IrAsTe (P2₁3) by r²SCAN → conventional cell volume 238.6 Å³, number of atoms in the cell 12, volume per atom 19.88 Å³
Zr₃Au₄ (I4/mmm) by r²SCAN → conventional cell volume (14 atoms) 271.9 Å³
GeCl₂F (I4/mmm) by GGA-PBEsol → cell volume (Z = 4) 382.6 Å³
CuBC4N4 (P-43m) by GGA-PBEsol → unit cell volume (Z = 1) 154.8 Å³, volume per atom 15.48 Å³